First-principles data

crystal & space group & method & result \\
\hline
CsSeO2Cl & P21/m & r²SCAN shifted to the HSE06 gap & refractive index extrapolated to infinite wavelength 1.81; high-frequency dielectric constant 3.29; 589 nm refractive index 1.91; Δn(λ → ∞) 0.402; birefringence (λ = 589 nm) 0.578; photon energy at which the direct absorption coefficient reaches 1 μm⁻¹ 3.26 eV \\
K2PbCl4 (potassium tetrachloroplumbate(II)) & #55 & r²SCAN shifted to the HSE06 gap with spin–orbit coupling & refractive index extrapolated to infinite wavelength 1.78; high-frequency dielectric constant 3.18; 589 nm refractive index 1.83; Δn(λ → ∞) 0.034; birefringence (λ = 589 nm) 0.039; Abbe number (νd) 22 \\
RbNaCdCl4 & #11 & r²SCAN+rVV10 shifted to the HSE06 gap & refractive index extrapolated to infinite wavelength 1.64; high-frequency dielectric constant 2.69; 589 nm refractive index 1.66; Δn(λ → ∞) 0.029; birefringence (λ = 589 nm) 0.031; Abbe number (νd) 41 \\
BiBr3 (bismuth bromide) & #12 & r²SCAN shifted to the HSE06 gap with spin–orbit coupling & refractive index extrapolated to infinite wavelength 2.37; high-frequency dielectric constant 5.60; 589 nm refractive index 2.63; Δn(λ → ∞) 0.065; birefringence (λ = 589 nm) 0.109; photon energy at which the direct absorption coefficient reaches 1 μm⁻¹ 2.54 eV \\
Bi2CrSe4Cl & #12 & r²SCAN+rVV10 shifted to the HSE06 gap & refractive index extrapolated to infinite wavelength 3.31; high-frequency dielectric constant 11.0; 589 nm refractive index 4.26; Δn(λ → ∞) 0.288; birefringence (λ = 589 nm) 0.995; photon energy at which the direct absorption coefficient reaches 1 μm⁻¹ 1.91 eV \\
TlCu2ICl2 & #11 & r²SCAN+rVV10 shifted to the HSE06 gap & refractive index extrapolated to infinite wavelength 2.20; high-frequency dielectric constant 4.86; 589 nm refractive index 2.30; Δn(λ → ∞) 0.065; birefringence (λ = 589 nm) 0.081; Abbe number (νd) 17 \\
La3EuHf4O14 & #166 & r²SCAN shifted to the HSE06 gap & refractive index extrapolated to infinite wavelength 1.96; high-frequency dielectric constant 3.83; 589 nm refractive index 1.99; Δn(λ → ∞) 0.008; birefringence (λ = 589 nm) 0.017; Abbe number (νd) 34 \\
C24H24MnN6O10 & #2 & r²SCAN+rVV10 shifted to the HSE06 gap & refractive index extrapolated to infinite wavelength 1.74; high-frequency dielectric constant 3.04; 589 nm refractive index 1.78; Δn(λ → ∞) 0.318; birefringence (λ = 589 nm) 0.357; Abbe number (νd) 28 \\
Zr2Ir2BiSb & #6 & r²SCAN shifted to the HSE06 gap & refractive index extrapolated to infinite wavelength 3.86; high-frequency dielectric constant 14.9; 589 nm refractive index 4.68; Δn(λ → ∞) 0.002; birefringence (λ = 589 nm) 0.023; photon energy at which the direct absorption coefficient reaches 1 μm⁻¹ 1.63 eV \\
MgSb2Te4 & C2/m & r²SCAN+rVV10 shifted to the HSE06 gap & refractive index extrapolated to infinite wavelength 4.49; high-frequency dielectric constant 20.2; 589 nm refractive index 5.35; Δn(λ → ∞) 0.342; birefringence (λ = 589 nm) 1.123; photon energy at which the direct absorption coefficient reaches 1 μm⁻¹ 1.12 eV \\
K2Ag2TeO6 & #12 & r²SCAN shifted to the HSE06 gap & refractive index extrapolated to infinite wavelength 2.35; high-frequency dielectric constant 5.51; Δn(λ → ∞) 1.143; birefringence (λ = 589 nm) 6.531; photon energy at which the direct absorption coefficient reaches 1 μm⁻¹ 2.06 eV \\
RbLiThO3 & #63 & r²SCAN shifted to the HSE06 gap & refractive index extrapolated to infinite wavelength 1.79; high-frequency dielectric constant 3.19; 589 nm refractive index 1.81; Δn(λ → ∞) 0.114; birefringence (λ = 589 nm) 0.122; Abbe number (νd) 43 \\